DFT results

monoclinic NiPd$_3$Sn$_6$ (P2$_1$/c) | DFT (r2SCAN) | electrons per atom (filled shells, Ni 3d) 8.9 | band centre from the Fermi level (filled shells, Ni 3d) -2.15 eV | electrons per atom (filled shells, Pd 4d) 9.3 | band centre from the Fermi level (filled shells, Pd 4d) -3.53 eV | electrons per atom (filled shells, Sn 5s) 1.5 | band centre from the Fermi level (filled shells, Sn 5s) -7.24 eV
orthorhombic Rb$_4$BaSi$_3$O$_9$ (Ama2) | DFT (r2SCAN) | electrons per atom (filled shells, O 2p) 5.3 | band centre from the valence band top (filled shells, O 2p) -1.96 eV
monoclinic strontium monofluorophosphate (P2$_1$/c) | DFT (r2SCAN) | electrons per atom (filled shells, P 3p) 1.1 | band centre from the valence band top (filled shells, P 3p) -4.49 eV | electrons per atom (filled shells, O 2p) 5.1 | band centre from the valence band top (filled shells, O 2p) -2.11 eV | electrons per atom (filled shells, F 2p) 5.6 | band centre from the valence band top (filled shells, F 2p) -5.19 eV
monoclinic LuYO$_3$ (C2) | DFT (r2SCAN) | electrons per atom (filled shells, O 2p) 4.9 | band centre from the valence band top (filled shells, O 2p) -1.76 eV